Calculated properties

r²SCAN gives Ba2CaIr3O12 [#12] an E_hull of 61 meV atom⁻¹, an energy of cohesion of 5.02 eV per atom, a Fermi-level density of states of 0.21 per eV per atom, a band value of the electronic specific heat coefficient of 9.0 mJ/(mol K²), a calculated density of 7.16 g cm⁻³ and a SOC-corrected formation energy of -1.613 eV per atom.

r²SCAN+rVV10 gives SbTeSe glass (atomic ratio Sb:Te:Se = 23:67:10) (remark: a learned potential made the glass) a S_vib(300 K) of 6.09 k_B per atom and a ZPVE of 16.9 meV atom⁻¹.

r²SCAN predicts that Sc4Co2IrCu [R-3m] has an E_hull of 21 meV atom⁻¹, an energy of cohesion of 5.08 eV per atom, a Fermi-level density of states of 0.59 per eV per atom, a band value of the electronic specific heat coefficient of 11.20 mJ/(mol K²), a calculated density of 7.01 g cm⁻³ and a SOC-corrected formation energy of -0.504 eV per atom.

r²SCAN predicts that ScHfCu4 [#123] has an E_hull of 17 meV atom⁻¹, an energy of cohesion of 4.53 eV per atom, a Fermi-level density of states of 0.30 per eV per atom, a band value of the electronic specific heat coefficient of 4.32 mJ/(mol K²), a calculated density of 8.91 g cm⁻³ and a SOC-corrected formation energy of -0.200 eV per atom.

PET-OMAD-S (machine-learned potential) gives ferroelectric lithium tantalate (LiTaO3) [#161] a mean coefficient of linear thermal expansion at T = 300 K of 10.93 ×10⁻⁶ K⁻¹, a Grüneisen coefficient at a temperature of 300 K of 1.343, a heat capacity at constant pressure (300 K) of 96.65 J/(mol K) and a S_298.15 of 92.30 J/(mol K). Experimentally, it has a linear thermal expansion coefficient of 4.2 10⁻⁶/K (single crystal, along c, 300 K, congruent composition), a heat capacity of 102 J/(mol K) (single crystal) and a standard entropy of 90 J/(mol K) (hexagonal, 298 K).

PET-OMAD, anharmonic (SCPH), at 300 K, on a structure that the potential relaxed and DFT didn't predicts that Ga2Al4O9 [#12] (temperature: 300) has a V(300 K) from SCPH with an ML potential of 9.85 Å^3/atom and a lattice vibrational entropy at T = 300 K (SCPH, ML force field) of 204 J/(mol K).

r²SCAN+U predicts that CaFeTeO6 [#149] (remark: Force constants that were fitted to randomly displaced supercells do give a clearly imaginary mode, which these waves may have missed) has a vibrational entropy S_vib at T = 50 K of 9.0 J/(mol K), a vibrational entropy S_vib at T = 100 K of 36.9 J/(mol K), a vibrational entropy S_vib at T = 200 K of 102.6 J/(mol K), a vibrational entropy S_vib at T = 298 K of 162.0 J/(mol K), a vibrational entropy S_vib at T = 600 K of 294.3 J/(mol K) and a vibrational entropy S_vib at T = 1000 K of 403.2 J/(mol K).

GGA-PBEsol gives CaAuP [#194] a lowest ω_opt(Γ) (< 0 if imaginary) of 58.77 1/cm, a mean coefficient of linear thermal expansion at T = 300 K of 14.15 ×10⁻⁶ K⁻¹, a basal-plane linear expansion coefficient α_⊥ at 300 K of 10.49 ×10⁻⁶ K⁻¹, a CTE ∥ c at 300 K of 21.46 ×10⁻⁶ K⁻¹, a Grüneisen coefficient at a temperature of 300 K of 1.575 and a heat capacity at constant pressure (300 K) of 71.73 J/(mol K).

r²SCAN+rVV10 predicts that GaAl3Sb4 [#215] has a constant-volume heat capacity at 50 K of 63.2 J/(mol K), a constant-volume heat capacity at 100 K of 116.0 J/(mol K), a constant-volume heat capacity at 200 K of 167.2 J/(mol K), a constant-volume heat capacity at 298 K of 183.2 J/(mol K), a constant-volume heat capacity at 600 K of 195.2 J/(mol K) and a constant-volume heat capacity at 1000 K of 197.6 J/(mol K).

r²SCAN predicts that CuV2Se4 [#6] has an E_hull of 50 meV atom⁻¹, an energy of cohesion of 4.11 eV per atom, a Fermi-level density of states of 0.45 per eV per atom, a band value of the electronic specific heat coefficient of 7.42 mJ/(mol K²) and a calculated density of 5.65 g cm⁻³.

r²SCAN gives Hf3FeAl12 [#123] an E_hull of 63 meV atom⁻¹, an energy of cohesion of 4.50 eV per atom, a Fermi-level density of states of 0.32 per eV per atom, a band value of the electronic specific heat coefficient of 12.0 mJ/(mol K²), a calculated density of 5.91 g cm⁻³ and a SOC-corrected formation energy of -0.323 eV per atom.

r²SCAN gives Hf3TiC2Se2 [#156] an E_hull of 8 meV atom⁻¹, an energy of cohesion of 6.78 eV per atom, a Fermi-level density of states of 0.19 per eV per atom, a band value of the electronic specific heat coefficient of 3.60 mJ/(mol K²), a calculated density of 10.39 g cm⁻³ and a SOC-corrected formation energy of -1.275 eV per atom.

r²SCAN gives the compound PdAl2 a volume change on formation from the elements of 9.94 %, a heat of formation (ΔH_form) of -184.5 kJ/mol, a decomposition energy (compound minus competing phases) of 11.4 kJ/mol, an E-modulus of 106 GPa, a bulk elastic modulus of 120 GPa and a shear modulus of 39 GPa.

r²SCAN gives Nb5Mo4 [#139] an E_hull of 14 meV atom⁻¹, an energy of cohesion of 6.19 eV per atom, a Fermi-level density of states of 0.62 per eV per atom, a band value of the electronic specific heat coefficient of 13.14 mJ/(mol K²) and a calculated density of 9.31 g cm⁻³.

r²SCAN gives SrAuZn2Ga [#107] an E_hull of 10 meV atom⁻¹, an energy of cohesion of 2.69 eV per atom, a Fermi-level density of states of 0.45 per eV per atom, a band value of the electronic specific heat coefficient of 5.35 mJ/(mol K²), a calculated density of 7.78 g cm⁻³ and a SOC-corrected formation energy of -0.493 eV per atom.

PBEsol+DMFT gives RbMoTeO6 [#149] a linear specific heat coefficient γ of 7.497 mJ/(mol K²).

r²SCAN+U gives FeRuO4 [#14] a vibrational entropy S_vib at T = 50 K of 3.6 J/(mol K), a vibrational entropy S_vib at T = 100 K of 19.2 J/(mol K), a vibrational entropy S_vib at T = 200 K of 61.2 J/(mol K), a vibrational entropy S_vib at T = 298 K of 100.8 J/(mol K), a vibrational entropy S_vib at T = 600 K of 189.6 J/(mol K) and a vibrational entropy S_vib at T = 1000 K of 262.2 J/(mol K).

PBEsol+DMFT predicts that γ-Nb4N3 [I4/mmm] has a linear specific heat coefficient γ of 8.190 mJ/(mol K²).

r²SCAN predicts that Y5Sc4 [#69] has an E_hull of 95 meV atom⁻¹, an energy of cohesion of 3.98 eV per atom, a Fermi-level density of states of 1.00 per eV per atom, a band value of the electronic specific heat coefficient of 21.24 mJ/(mol K²) and a calculated density of 3.87 g cm⁻³.

PBEsol+DMFT gives CaRh3Ga2 [#191] a linear specific heat coefficient γ of 7.920 mJ/(mol K²).

PBEsol+DMFT gives VGe2 [P6222] (-1% biaxial strain in the (0001) plane) a linear specific heat coefficient γ of 8.214 mJ/(mol K²).

r²SCAN predicts that sodium hexafluorostannate (Na2SnF6) [#136] has a vibrational entropy S_vib at T = 50 K of 23.4 J/(mol K), a vibrational entropy S_vib at T = 100 K of 72.9 J/(mol K), a vibrational entropy S_vib at T = 200 K of 165.6 J/(mol K), a vibrational entropy S_vib at T = 298 K of 236.7 J/(mol K), a vibrational entropy S_vib at T = 600 K of 380.7 J/(mol K) and a vibrational entropy S_vib at T = 1000 K of 491.4 J/(mol K).

PBEsol+DMFT gives TaWNb2Si4As4 [#107] a linear specific heat coefficient γ of 8.58 mJ/(mol K²).

r²SCAN gives Y2Si3 [#44] an E_hull of 88 meV atom⁻¹, an energy of cohesion of 5.12 eV per atom, a Fermi-level density of states of 0.26 per eV per atom, a band value of the electronic specific heat coefficient of 3.00 mJ/(mol K²) and a calculated density of 4.05 g cm⁻³.